DFT results

Task: estimate the r2SCAN meta-GGA result for triclinic SrWN3 (space group P1).
Answer: largest longitudinal e 1.79 C/m², largest longitudinal d 18.6 pC/N, largest shear d 29.7 pC/N, size of hydrostatic d 10.3 pC/N, largest longitudinal g 125 mV m/N and largest thickness coupling k2 14.9 %

Task: estimate the r2SCAN+rVV10 and r2SCAN result for tetragonal BaSrCa2Sb2O (space group I4mm).
Answer: largest longitudinal e 0.94 C/m², largest longitudinal d 15.3 pC/N, largest shear d 15.7 pC/N, size of hydrostatic d 7.4 pC/N, largest longitudinal g 94.5 mV m/N and largest thickness coupling k2 7.6 %

Task: estimate the r2SCAN meta-GGA result for alpha-zirconium tungstate.
Answer: largest longitudinal e 0.20 C/m², largest longitudinal d 3.7 pC/N, largest shear d 6.3 pC/N, size of hydrostatic d 0.0 pC/N, largest longitudinal g 35.7 mV m/N and largest thickness coupling k2 0.3 %

Q: What does r2SCAN+rVV10 and r2SCAN give for rhombohedral HgAsP (space group R3m)?
A: The largest longitudinal e is 0.10 C/m², the largest longitudinal d is 2.9 pC/N, the largest shear d is 3.7 pC/N, the size of hydrostatic d is 2.0 pC/N, the largest longitudinal g is 30.5 mV m/N and the largest thickness coupling k2 is 0.2 %.

Task: estimate the r2SCAN meta-GGA result for monoclinic Ca11Al14O32 (space group C2).
Answer: largest longitudinal e 0.21 C/m², largest longitudinal d 2.2 pC/N, largest shear d 3.9 pC/N, size of hydrostatic d 0.1 pC/N, largest longitudinal g 38.8 mV m/N and largest thickness coupling k2 0.5 %

Q: What does r2SCAN meta-GGA give for tetragonal B4CO4 (space group I-4)?
A: The largest longitudinal e is 0.82 C/m², the largest longitudinal d is 1.4 pC/N, the largest shear d is 2.5 pC/N, the size of hydrostatic d is 0.0 pC/N, the largest longitudinal g is 21.2 mV m/N and the largest thickness coupling k2 is 1.5 %.

Q: What does r2SCAN meta-GGA give for triclinic GaPSeS3 (space group P1)?
A: The largest longitudinal e is 0.11 C/m², the largest longitudinal d is 2.3 pC/N, the largest shear d is 8.2 pC/N, the size of hydrostatic d is 2.0 pC/N, the largest longitudinal g is 33.1 mV m/N and the largest thickness coupling k2 is 0.3 %.

Task: estimate the r2SCAN+rVV10 and r2SCAN result for CsTmSiS4 (space group P212121).
Answer: largest longitudinal e 0.00 C/m², largest longitudinal d 0.4 pC/N, largest shear d 3.5 pC/N, size of hydrostatic d 0.0 pC/N, largest longitudinal g 5.1 mV m/N and largest thickness coupling k2 0.0 %

Task: estimate the r2SCAN+U and HSE06 result for orthorhombic potassium nickel phosphate (KNiPO4) (space group Pna2_1).
Answer: largest longitudinal e 0.33 C/m², largest longitudinal d 5.5 pC/N, largest shear d 7.4 pC/N, size of hydrostatic d 0.6 pC/N, largest longitudinal g 89.6 mV m/N and largest thickness coupling k2 1.8 %

Q: What does r2SCAN meta-GGA give for orthorhombic germanium oxide (GeO2) (space group Ama2)?
A: The largest longitudinal e is 0.23 C/m², the largest longitudinal d is 5.7 pC/N, the largest shear d is 12.6 pC/N, the size of hydrostatic d is 0.4 pC/N, the largest longitudinal g is 123 mV m/N and the largest thickness coupling k2 is 2.1 %.

Q: What does r2SCAN+rVV10 and r2SCAN give for NH3 (space group P213)?
A: The largest longitudinal e is 0.21 C/m², the largest longitudinal d is 11.0 pC/N, the largest shear d is 19.0 pC/N, the size of hydrostatic d is 0.0 pC/N, the largest longitudinal g is 327 mV m/N and the largest thickness coupling k2 is 6.2 %.